Calculations on Co3CuNi2 in P3m1 with PBEsol yield a volume of the unit cell (Z = 1) of 63.17 Å³. Calculations on Cd$_{4}$Zr$_{3}$ScBi$_{4}$ in No. 121 with BEEF-vdW yield a volume of the unit cell (24 atoms) of 636.8 Å³. With PBEsol, we obtain for SnSiO$_{4}$ in No. 82 a volume of the conventional unit cell of 214.4 Å³ and a number of formula units Z of 2. With PBE, we obtain for DyNi9Si2 in I41/amd a unit cell volume of 584.6 Å³ and a number of atoms in the cell of 48. With PBE, we obtain for simple cubic Bi a cell volume V of 35.21 Å³ and a number of atoms in the cell of 1. With r²SCAN, we obtain for TmPaO4 in P4/mmm a cell volume (6 atoms) of 75.06 Å³. Calculations on Pb$_{2}$CdS$_{2}$Se in No. 164 with r²SCAN yield a conventional cell volume of 151.5 Å³, a number of formula units Z of 1 and a volume per atom of 25.25 Å³. Calculations on BeZnTe$_{2}$ in No. 115 with PBEsol yield a unit cell volume (Z = 1) of 99.49 Å³. With r²SCAN, we obtain for TiCo$_{2}$CuGa$_{2}$ in No. 38 a unit-cell volume (12 atoms) of 149.2 Å³. With PBEsol, we obtain for ZnWO$_{4}$ in No. 216 a volume of the conventional unit cell of 621.4 Å³ and a number of atoms in the cell of 24. With LAK, we obtain for BaLaZn$_{2}$Si$_{2}$ in No. 164 a cell volume V of 152.6 Å³ and a number of atoms in the cell of 6. Calculations on Rh$_{3}$GeBi$_{2}$ in No. 36 with MACE-MPA-0 (machine-learned potential) yield a volume of the unit cell (Z = 4) of 465.9 Å³. With PET-OMat-S (machine-learned potential), we obtain for InGa$_{2}$P$_{2}$As in No. 156 a unit cell volume of 142.2 Å³ and a number of atoms in the cell of 6. With r²SCAN, we obtain for RhSn in No. 189 a volume of the conventional unit cell (6 atoms) of 116.9 Å³. With r2SCAN+rVV10, we obtain for Sc$_{2}$CF$_{2}$ in No. 164 a unit cell volume (5 atoms) of 60.75 Å³. With r2SCAN+U, we obtain for K$_{2}$Mn$_{5}$O$_{10}$ in No. 12 a cell volume of 390.7 Å³ and a number of formula units Z of 2. Calculations on Cu4MnTe4 in I-42m with PBEsol yield a cell volume V of 403.5 Å³ and a number of formula units Z of 2. With PBEsol, we obtain for HfFe$_{2}$B$_{2}$ in No. 139 a volume of the conventional unit cell (Z = 2) of 100.9 Å³. With PBEsol, we obtain for Ca$_{2}$Au$_{2}$Zn in No. 127 a volume of the unit cell of 225.9 Å³ and a number of atoms in the cell of 10. Calculations on LiZrSe2 in P-3m1 with r²SCAN yield a unit cell volume (4 atoms) of 80.91 Å³. Calculations on Mn$_{3}$Cu in No. 59 with PBEsol (remark: doubtful) yield a unit cell volume of 85.50 Å³ and a number of atoms in the cell of 8. With r²SCAN, we obtain for TaPtZn2 in P4mm a unit cell volume (Z = 1) of 59.82 Å³. With r²SCAN, we obtain for VIr$_{2}$Rh in No. 123 a volume of the unit cell of 54.74 Å³ and a number of formula units Z of 1. With r²SCAN, we obtain for Li2BeGeO4 in I-4 a volume of the conventional unit cell of 149.0 Å³, a number of atoms in the cell of 16 and a volume per atom of 9.310 Å³.